crystal & space group & method & result & experiment \\
\hline
Sc4BiSb3 & I4/mmm & r²SCAN+rVV10 & shear modulus 40.8 GPa; Young's modulus 103 GPa; Poisson ratio 0.26; density 6.13 g/cm³; hydrostatic bulk modulus 71.0 GPa; universal anisotropy index 1.1 & - \\
CaS2O6 & R3 & r²SCAN+rVV10 & shear modulus 6.1 GPa; Young's modulus 15.8 GPa; Poisson ratio 0.30; density 2.23 g/cm³; hydrostatic bulk modulus 11.5 GPa; universal anisotropy index 6.7 & - \\
SrLaZnRuO6 & P2_1 & r2SCAN meta-GGA & shear modulus 62 GPa; Young's modulus 165 GPa & - \\
zinc-blende CdS & F-43m & r2SCAN meta-GGA & shear modulus 17 GPa; Young's modulus 47 GPa & CdS (P63mc): Young's modulus = 42 GPa; CdS (hexagonal, P63mc): shear modulus = 15 GPa (polycrystal, 293 K) \\